DFT results

TiW2NbSi4 (Pmm2) by r2SCAN → unit cell volume (Z = 1) 121.3 Å³
tetragonal Ag5F4S (No. 87) by PBEsol → conventional cell volume 296.3 Å³, number of atoms in the cell 20, volume per atom 14.82 Å³
trigonal Cu2LaNi2Ti (No. 164) by r2SCAN → conventional cell volume (Z = 1) 99.25 Å³
trigonal GeO6PdTe (No. 149) by r2SCAN → unit cell volume 102.9 Å³, number of atoms in the cell 9